Computed values

Calculations on MoAl (Pmma) with OFR2 yield a cell volume (4 atoms) of 60.02 Å³. Calculations on Lu4O5 (I4/m) with r2SCAN meta-GGA yield a cell volume (18 atoms) of 242.8 Å³.